Simulation summary

In2SiF6 (Fm-3m) by r2SCAN+rVV10 => magnetic moment 0.00 μB/formula unit
BaMnWO6 (P312) by vdW-DF-C09 => total magnetic moment 3.00 μB/formula unit
LiAgCo2O4 (P63/mmc) by PBE+U => total spin moment 0.00 μB per formula unit
Y2IrGe2 (C2/m) by HSE06 hybrid DFT => magnetic moment per formula unit 0.00 μB
MnFeP2S6 (C2) by HSEsol (remark: another spin order may be lower) => total magnetic moment 9.0 μB/formula unit
CaCr6Sn (I4/mmm) by r2SCAN meta-GGA => net moment per formula unit 0.82 μB
Li3MnSb2 (P42/nmc) by r2SCAN meta-GGA => net moment 4.00 μB/formula unit
Gd2Ni8SiGe (Immm) by HSE06 hybrid DFT (remark: another spin order may be lower) => net magnetic moment 12.75 μB/formula unit
BiInTe (Pbam) by r2SCAN+rVV10 => magnetic moment 0.00 μB per formula unit
Cs3As (P63cm) by r2SCAN+rVV10 => magnetic moment per formula unit 0.00 μB
LuBeAlO4 (Pnma) by HSE06 hybrid DFT => magnetic moment per formula unit 0.00 μB
SrAgNiF6 (P-31c) by r2SCAN meta-GGA (remark: another spin order may be lower) => net magnetic moment 3.00 μB per formula unit